r²SCAN run on Li4Ba3Cu2Ge2SiS12 (space group C2), P on S's site finished: room-temperature spectral width of the acceptor emission = 0.33 eV
the study of a defect (r2SCAN+rVV10, along one configuration coordinate) run on ordered Cd0.2Zn0.8S (space group #82), P(S) finished: room-temperature spectral width of the acceptor emission = 0.35 eV, defect Huang-Rhys factor S = 13.1